We ran PBEsol on In4Sb3PS4 (Cm) and found that its mean first-shell distance ⟨R⟩ for the Sb site is 2.912 Å.